Calculated properties

Task: estimate the PET-OMAD-S (machine-learned potential) result for AsGa2AlN4 (#115).
Answer: unit cell volume 96.50 Å³ and number of atoms in the cell 8